Computed values

When Ti3CN in R3m is calculated with r2SCAN+rVV10, the exothermicity of the reaction with Mg(s) is 0.00 eV per Mg atom and the first-step mass gain due to Mg uptake is 0.0 %.